We ran r2SCAN on a neutral Zn vacancy (site 2 of 4) in IrCuZn6 (space group Pmm2) (32-atom cell) and found that its average outward relaxation of the first-neighbor shell around the defect is -0.050 Å and its largest atomic shift in the host crystal is 0.220 Å. When the Te_Se⁰ defect in Ge6S3SeTe2 (space group No. 6) (48-atom simulation cell) is calculated with PBEsol, the average outward relaxation of the first-neighbor shell around the defect is 0.082 Å and the largest atomic shift in the host crystal is 0.127 Å. When the V_Sr⁰ defect (site 4 of 5) in CaMgSr14 (space group No. 123) (32-atom simulation cell) is calculated with r2SCAN, the average outward relaxation of the first-neighbor shell around the defect is -0.026 Å and the largest atomic shift in the host crystal is 0.108 Å. When a neutral Mg-on-Al antisite (site 1 of 2) in Mg2Al4Si5O18 (space group Cccm) (58-atom cell) is calculated with r2SCAN, the average outward relaxation of the first-neighbor shell around the defect is 0.171 Å and the largest atomic shift in the host crystal is 0.191 Å. We ran r2SCAN on the V_Fe⁰ defect in FeN3Sr3 (space group No. 176) (28-atom simulation cell) and found that its average outward relaxation of the first-neighbor shell around the defect is 0.556 Å and its largest atomic shift in the host crystal is 0.566 Å. When the V_Se⁰ defect (site 1 of 2) in S5Se2TeZn8 (space group No. 156) (48-atom simulation cell) is calculated with r2SCAN, the average outward relaxation of the first-neighbor shell around the defect is -0.321 Å and the largest atomic shift in the host crystal is 0.656 Å. When a neutral Ta-on-Sn antisite in TaSn2 (space group P3112) (27-atom cell) is calculated with r2SCAN, the average outward relaxation of the first-neighbor shell around the defect is -0.068 Å and the largest atomic shift in the host crystal is 0.173 Å.